Computed values

| Crystal | Symmetry | Theory | Result |
|---|---|---|---|
| Fm-3m Rh (100) grown on I4_1/a SrMoO4 (001) | - | r2SCAN+rVV10 | minimum interfacial distance 2.03 Å; interfacial dipole shift 0.899 eV |
| Al7Ag2Ca3 | #166 | DFT (r2SCAN) | TCR at room temperature 0.38 % per K; resistivity ρ at T = 77 K 2.1 μΩ·cm; resistivity of a 8 nm nanowire along the most favorable of the three axes at room temperature 26 μΩ·cm; current-weighted MFP at room temperature 9.8 nm; Drude scattering time τ at room temperature 13 fs; electronic part of the thermal conductivity at room temperature derived from the electrical resistivity via the W–F law 43 W/m·K |